compound & space group & theory & distance to the convex hull [meV per atom] & E$_{coh}$ [eV atom⁻¹] & DOS at the Fermi level [per eV per atom] & γ$_{band}$ [mJ/(mol K²)] & mass per unit volume [g cm⁻³] & DFT+SOC formation energy [eV atom⁻¹] \\
\hline
hexagonal V$_{4}$AuInC$_{2}$ & P$\bar{6}$m2, #187 & DFT (r2SCAN) & 57 & 5.41 & 0.57 & 10.80 & 8.77 & -0.451 \\